DFT results

r²SCAN gives Cd2InO8Sc3 (R-3m, rhombohedral) (-3.6% equibiaxial strain in (0001)) an a-axis lattice constant of 6.162 Å, a c of 16.19 Å, a mass per unit volume of 5.637 g/cm3, an average nearest-neighbor distance of 2.107 Å, a shortest O–neighbor distance in the first coordination shell of 2.082 Å and a maximum distance from O to its first-shell neighbors of 2.171 Å.
r²SCAN predicts that Co5Re (Pmmn, orthorhombic) has an incompressibility of 243 GPa.
HSE06 predicts that N on Ge's site next to Sb on Ge's site in diamond-cubic Ge (Fd-3m) (remark: shallow levels aren't counted) has a stable charge state for all Fermi levels in the gap of 0 e.
r²SCAN gives AgGa2Sc (Cmcm, orthorhombic) an E_f of -0.41 eV per atom.
r²SCAN predicts that B4Ca3H12O3 (Cmc21, orthorhombic) has a largest longitudinal piezoelectric stress constant of 0.16 C/m2, a longitudinal piezoelectric d constant maximised over direction of 3.4 pC/N, a max. piezo charge constant d (shear mode) of 7.4 pC/N, an absolute hydrostatic piezoelectric constant dh of 1.1 pC/N, a max. longitudinal piezo voltage constant g of 47.1 mV m/N and a maximum piezoelectric coupling k² for the thickness mode of 0.5 %.
r2SCAN+U shifted to the HSE06 gap predicts that CoMgMnO4 (P2/m, monoclinic) has a photon energy at which the direct absorption coefficient reaches 1 μm⁻¹ of 3.02 eV, a computed absorption edge offset above Eg of 0.02 eV, a photon energy at which the direct absorption coefficient reaches 10 μm⁻¹ of 3.05 eV, an absorption coefficient at 589 nm from direct transitions of 0.00 per μm and an ideal PCE at 0.5 μm absorber thickness (direct transitions only) of 4.4 %.
HSE06 gives O on As's site next to O on As's site in zinc-blende AlAs (F-43m) (remark: the host may rearrange around O_As–O_As(0); the host may rearrange around O_As–O_As(-2)) a (0/−2) charge transition level above the VBM of 2.06 eV and a (0/−2) charge transition level below the CBM of 0.03 eV.
r²SCAN predicts that F3KOTe (P21, monoclinic) has a K phonon band center of 122 cm^-1, a Te phonon band center of 171 cm^-1, an O phonon band center of 422 cm^-1 and a F phonon band center of 257 cm^-1.
r2SCAN, harmonic predicts that NNb (P-62m, hexagonal) has a frequency of the lowest-lying optic mode at the Brillouin-zone centre (r²SCAN, imaginary taken as negative) of 203 cm^-1, a max. phonon frequency at q = 0 (r2SCAN, without NAC) of 662 cm^-1, a lowest cell-doubling phonon frequency (r2SCAN, negative if imaginary) of 136 cm^-1, a largest imaginary phonon frequency (r2SCAN, given as negative, 0 if none) of 0 cm^-1, a maximum phonon frequency (r2SCAN) of 683 cm^-1 and an average phonon frequency ⟨ω⟩ calculated with r2SCAN of 416 cm^-1.
r²SCAN gives AgNiPd2Sc4 (R-3m, rhombohedral) a mean Bader atomic volume of scandium of 11.2 Å³, a mean Bader atomic volume of nickel of 21.7 Å³, a mean Bader atomic volume of palladium of 26.0 Å³ and a mean Bader atomic volume of silver of 24.3 Å³.
r²SCAN gives Cu5In7La (Imm2, orthorhombic) an orbital-resolved DOS at EF for La 5d (eV⁻¹ per La atom) of 0.58, an orbital-resolved DOS at EF for La 4f (eV⁻¹ per La atom) of 0.13, an orbital-resolved DOS at EF for Cu 3d (eV⁻¹ per Cu atom) of 0.075, an orbital-resolved DOS at EF for In 5s (eV⁻¹ per In atom) of 0.081 and an orbital-resolved DOS at EF for In 5p (eV⁻¹ per In atom) of 0.24.
r²SCAN gives CaLa9Sn2 (P4/mmm, tetragonal) a minimum La–La interatomic distance of 3.53 Å, a shortest La–Sn distance of 3.55 Å and a shortest Ca–La distance of 3.62 Å.
r²SCAN gives Ba2Si4Zn3 (C2/m, monoclinic) an orbital-resolved DOS at EF for Ba 5d (eV⁻¹ per Ba atom) of 0.13, an orbital-resolved DOS at EF for Zn 3d (eV⁻¹ per Zn atom) of 0.004 and an orbital-resolved DOS at EF for Si 3p (eV⁻¹ per Si atom) of 0.11.
r²SCAN predicts that La10S19 (P42/n, tetragonal) has a conduction-band density-of-states effective mass of 0.48 m_0, a CB effective density of states at room temperature of 8.2e+18 cm^-3, a splitting between the lowest and second-lowest conduction bands of 0.22 eV, a hole eff. mass of 2.1 m_0, a hole DOS effective mass of 3.7 m_0 and an effective valence band density of states (300 K) of 1.8e+20 cm^-3.
r²SCAN gives YMoN3 (C2/c) (at 300 K) a cutoff frequency for 50% of the phonon heat transport in 100 nm grains of 75 cm^-1 and a cutoff frequency for 90% of the phonon heat transport in 100 nm grains of 194 cm^-1.
r²SCAN gives Ir3Mg2V (Cmmm, orthorhombic) a net magnetic moment μ of 0.00 μB/atom.